{"compound": "Y6WO12", "space_group": "R-3", "system": "CB electrons", "method": "HSE06 + spin-orbit coupling", "remark": "The electrons are so heavy that they may hop rather than move in bands, which the calculation assumes", "maximum PF/τ at 300 K [×10¹⁰ W/(m K² s)]": 3.5, "maximum PF/τ at 600 K [×10¹⁰ W/(m K² s)]": 2.3, "maximum PF/τ at 900 K [×10¹⁰ W/(m K² s)]": 1.9}
{"compound": "CuMgVO4", "space_group": "Cmcm", "system": "hole carriers", "method": "HSE06 + spin-orbit coupling", "maximum PF/τ at 300 K [×10¹⁰ W/(m K² s)]": 30, "maximum PF/τ at 600 K [×10¹⁰ W/(m K² s)]": 45, "maximum PF/τ at 900 K [×10¹⁰ W/(m K² s)]": 48}
{"compound": "MgAl2Cl8", "space_group": "C2/c", "system": "CB electrons", "method": "HSE06 + spin-orbit coupling", "maximum PF/τ at 300 K [×10¹⁰ W/(m K² s)]": 2.8, "maximum PF/τ at 600 K [×10¹⁰ W/(m K² s)]": 7.7, "maximum PF/τ at 900 K [×10¹⁰ W/(m K² s)]": 13}
{"compound": "SrGa2O(BO3)2", "space_group": "R32", "system": "CB electrons", "method": "HSE06 + spin-orbit coupling", "maximum PF/τ at 300 K [×10¹⁰ W/(m K² s)]": 3.1, "maximum PF/τ at 600 K [×10¹⁰ W/(m K² s)]": 8.6, "maximum PF/τ at 900 K [×10¹⁰ W/(m K² s)]": 15}
{"compound": "Ca2AlNbO6", "space_group": "P2_1/c", "system": "hole carriers", "method": "HSE06 + spin-orbit coupling", "maximum PF/τ at 300 K [×10¹⁰ W/(m K² s)]": 27, "maximum PF/τ at 600 K [×10¹⁰ W/(m K² s)]": 41, "maximum PF/τ at 900 K [×10¹⁰ W/(m K² s)]": 45}
{"compound": "ReNCl4", "space_group": "I4", "system": "hole carriers", "method": "HSE06 + spin-orbit coupling", "maximum PF/τ at 300 K [×10¹⁰ W/(m K² s)]": 31, "maximum PF/τ at 600 K [×10¹⁰ W/(m K² s)]": 45, "maximum PF/τ at 900 K [×10¹⁰ W/(m K² s)]": 46}
{"compound": "AgInTeS", "space_group": "Cc", "system": "hole carriers", "method": "r2SCAN + spin-orbit coupling", "remark": "The undoped crystal's own electrons and holes change the coefficient by 10 μV/K or more up to 10¹⁹ per cm³ at 900 K, and the second set's often at heavier doping and lower temperature too. Those values, of which some even have their sign reversed, hang on the gap, and on giving electrons and holes the same relaxation time. r2SCAN usually makes a gap too narrow. HSE06 gives these bands a gap of 1.09 eV", "maximum PF/τ at 300 K [×10¹⁰ W/(m K² s)]": 7.7, "maximum PF/τ at 600 K [×10¹⁰ W/(m K² s)]": 23, "maximum PF/τ at 900 K [×10¹⁰ W/(m K² s)]": 35}
{"compound": "lithium niobite (LiNbO2)", "system": "hole carriers", "method": "r2SCAN + spin-orbit coupling", "maximum PF/τ at 300 K [×10¹⁰ W/(m K² s)]": 4.3, "maximum PF/τ at 600 K [×10¹⁰ W/(m K² s)]": 11, "maximum PF/τ at 900 K [×10¹⁰ W/(m K² s)]": 20}
{"compound": "Ba4YCuW2O12", "space_group": "P4/mmm", "system": "hole carriers", "method": "HSE06 + spin-orbit coupling", "maximum PF/τ at 300 K [×10¹⁰ W/(m K² s)]": 21, "maximum PF/τ at 600 K [×10¹⁰ W/(m K² s)]": 36, "maximum PF/τ at 900 K [×10¹⁰ W/(m K² s)]": 41}
{"compound": "CaBi2PdO6", "space_group": "R3", "system": "CB electrons", "method": "r2SCAN + spin-orbit coupling", "remark": "The undoped crystal's own electrons and holes change the coefficient by 10 μV/K or more up to 10¹⁸ per cm³ at 900 K, and the second set's often at heavier doping and lower temperature too. Those values hang on the gap, and on giving electrons and holes the same relaxation time. r2SCAN usually makes a gap too narrow. HSE06 gives these bands a gap of 2.23 eV", "maximum PF/τ at 300 K [×10¹⁰ W/(m K² s)]": 12, "maximum PF/τ at 600 K [×10¹⁰ W/(m K² s)]": 26, "maximum PF/τ at 900 K [×10¹⁰ W/(m K² s)]": 32}
{"compound": "BC8 Si", "system": "CB electrons", "method": "HSE06 + spin-orbit coupling", "maximum PF/τ at 300 K [×10¹⁰ W/(m K² s)]": 33, "maximum PF/τ at 600 K [×10¹⁰ W/(m K² s)]": 71, "maximum PF/τ at 900 K [×10¹⁰ W/(m K² s)]": 100}
{"compound": "TlNbOBr4", "space_group": "C2", "system": "hole carriers", "method": "r2SCAN + spin-orbit coupling", "maximum PF/τ at 300 K [×10¹⁰ W/(m K² s)]": 5.2, "maximum PF/τ at 600 K [×10¹⁰ W/(m K² s)]": 16, "maximum PF/τ at 900 K [×10¹⁰ W/(m K² s)]": 26}
{"compound": "Ca5Ga6O14", "space_group": "Cmc21", "system": "electrons", "method": "HSE06 + spin-orbit coupling", "maximum PF/τ at 300 K [×10¹⁰ W/(m K² s)]": 2.6, "maximum PF/τ at 600 K [×10¹⁰ W/(m K² s)]": 7.2, "maximum PF/τ at 900 K [×10¹⁰ W/(m K² s)]": 13}
{"compound": "YCuPb", "space_group": "P63mc", "system": "electrons", "method": "r2SCAN + spin-orbit coupling", "remark": "The undoped crystal's own electrons and holes change the coefficient by 10 μV/K or more up to 10²¹ per cm³ at 300 K, up to 10²¹ at 600 K and up to 10²¹ at 900 K, and the second set's often at heavier doping and lower temperature too. Those values hang on the overlap, and on giving electrons and holes the same relaxation time. r2SCAN can close a real gap. HSE06 gives these bands no gap", "maximum PF/τ at 300 K [×10¹⁰ W/(m K² s)]": 2.3, "maximum PF/τ at 600 K [×10¹⁰ W/(m K² s)]": 9.1, "maximum PF/τ at 900 K [×10¹⁰ W/(m K² s)]": 17}
{"compound": "CsLiN2H4S2O6", "space_group": "P-1", "system": "hole carriers", "method": "r2SCAN + spin-orbit coupling", "remark": "The holes are so heavy that they may hop rather than move in bands, which the calculation assumes", "maximum PF/τ at 300 K [×10¹⁰ W/(m K² s)]": 4.8, "maximum PF/τ at 600 K [×10¹⁰ W/(m K² s)]": 5.8, "maximum PF/τ at 900 K [×10¹⁰ W/(m K² s)]": 5.6}
{"compound": "glaserite-type K3Na(SeO4)2", "system": "hole carriers", "method": "HSE06 + spin-orbit coupling", "remark": "The holes are so heavy that they may hop rather than move in bands, which the calculation assumes", "maximum PF/τ at 300 K [×10¹⁰ W/(m K² s)]": 17, "maximum PF/τ at 600 K [×10¹⁰ W/(m K² s)]": 19, "maximum PF/τ at 900 K [×10¹⁰ W/(m K² s)]": 18}